monoclinic F6 Ru1 Sr1 (No. 5), Ru-99 Mossbauer data
functional: DFT-r2SCAN
ruthenium isomer shift referenced to metallic ruthenium: -0.33 mm/s
quadrupole coupling eQV_zz at the Ru site: 1.66 mm/s
zz component of the Ru electric-field-gradient tensor in its principal axis system: 21.4 ×10²¹ V/m²
asymmetry parameter of the electric field gradient at Ru: 0.39

yttrium pentaphosphide (P2$_{1}$/m), uniaxial strain ∥ [010]: +1.6%
functional: DFT-r2SCAN
energy difference ΔE with respect to the unstrained lattice: 2.557 meV per atom
σ$_{uniaxial}$ (tensile > 0): 2.501 GPa

Al$_{2}$InAs$_{3}$ (Pmn2$_{1}$)
functional: DFT-r2SCAN
remark: without LO-TO splitting
highest phonon wavenumber at q = 0 (without LO–TO splitting): 374 1/cm

InPdAgLa (R3m)
functional: PET-OMat-S (machine-learned potential)
lowest Γ-point phonon frequency excluding acoustic modes (imaginary reported as negative): 57.05 1/cm